DFT results

- C14H10N6 (P-1): r²SCAN+rVV10 C24 -4.0 GPa, C25 -3.0 GPa, C26 5.0 GPa, C34 0.3 GPa, C35 0.3 GPa, C36 1.9 GPa
- KHC4O4Cl2 (P1): r2SCAN C11 24.5 GPa, C12 17.0 GPa, C13 18.6 GPa, C22 44.8 GPa, C23 14.4 GPa, C33 29.4 GPa
- Ca2Ni15Zn2 (R-3m): r2SCAN C11 243 GPa, C12 102 GPa, C13 89.1 GPa, C33 283 GPa, C44 63.0 GPa, C14 -3.1 GPa
- MgHf3Rh4 (R-3m): r2SCAN (remark: elastically unstable) C11 240 GPa, C12 165 GPa, C13 128 GPa, C33 274 GPa, C44 0.6 GPa, C14 -41.1 GPa
- HoHSe (P-6m2): r2SCAN C11 188 GPa, C12 52.1 GPa, C13 36.9 GPa, C33 198 GPa, C44 69.6 GPa
- SrCaMg2F8 (I-4): r2SCAN (remark: elastically unstable) C16 29.8 GPa
- CaRh6Sn3Si (P-6m2): r2SCAN C11 239 GPa, C12 123 GPa, C13 127 GPa, C33 226 GPa, C44 92.2 GPa
- Cs2ZrSe3 (Cmcm): r²SCAN+rVV10 C44 13.5 GPa, C55 6.1 GPa, C66 4.8 GPa
- Ca2Ir2In3Ge (Cm): r2SCAN C11 101 GPa, C12 51.7 GPa, C13 45.8 GPa, C22 141 GPa, C23 87.3 GPa, C33 107 GPa
- Rb3TiF7 (P4/mbm): r2SCAN C11 34.9 GPa, C12 26.2 GPa, C13 22.2 GPa, C33 55.7 GPa, C44 21.8 GPa, C66 18.7 GPa
- Sr2YMg9 (R-3m): r2SCAN C11 55.3 GPa, C12 24.8 GPa, C13 19.6 GPa, C33 64.3 GPa, C44 20.3 GPa, C14 2.7 GPa
- CaMn(HAsO4)2·2H2O (P-1): r²SCAN+U+rVV10 C45 -1.5 GPa, C46 0.6 GPa, C56 1.7 GPa
- SrCo2GeAs (I4mm): r2SCAN C11 175 GPa, C12 23.6 GPa, C13 48.6 GPa, C33 71.8 GPa, C44 59.4 GPa, C66 55.0 GPa
- defect chalcopyrite ZnAl2Te4: r²SCAN+rVV10 and r²SCAN C11 55.8 GPa, C12 26.2 GPa, C13 28.8 GPa, C33 57.0 GPa, C44 31.2 GPa, C66 30.3 GPa
- GaVO4 (Pnc2): r2SCAN C11 385 GPa, C12 153 GPa, C13 134 GPa, C22 311 GPa, C23 137 GPa, C33 276 GPa
- Ti2NiRh2CuAl2 (P-4m2): r2SCAN C11 301 GPa, C12 92.2 GPa, C13 163 GPa, C33 231 GPa, C44 108 GPa, C66 36.4 GPa
- AgCuF3 (P-1): r2SCAN C44 21.3 GPa, C55 21.1 GPa, C66 20.9 GPa, C14 -2.6 GPa, C15 -1.5 GPa, C16 -5.9 GPa
- SrCrSeO6 (C2): r²SCAN and HSE06 C46 -25.3 GPa
- ScZrTi2N4 (P2/m): r2SCAN C44 189 GPa, C55 193 GPa, C66 181 GPa, C15 -18.6 GPa, C25 20.0 GPa, C35 2.6 GPa
- Cu2ZnGeTe2S2 (C2): r2SCAN C11 107 GPa, C12 54.3 GPa, C13 40.0 GPa, C22 91.5 GPa, C23 52.6 GPa, C33 105 GPa
- SrTaAsO6 (P312): r2SCAN C11 259 GPa, C12 128 GPa, C13 56.9 GPa, C33 119 GPa, C44 42.1 GPa, C15 19.4 GPa
- Mn11Fe(PO4)12 (Pm): r²SCAN+U C11 107 GPa, C12 -3.6 GPa, C13 28.8 GPa, C22 184 GPa, C23 -15.4 GPa, C33 137 GPa
- TiTa3C4 (Pm-3m): r2SCAN C11 710 GPa, C12 130 GPa, C44 202 GPa
- Ba2ZrTe4 (P21/m): r²SCAN+rVV10 C44 11.1 GPa, C55 18.7 GPa, C66 1.8 GPa, C15 -9.9 GPa, C25 -0.5 GPa, C35 7.8 GPa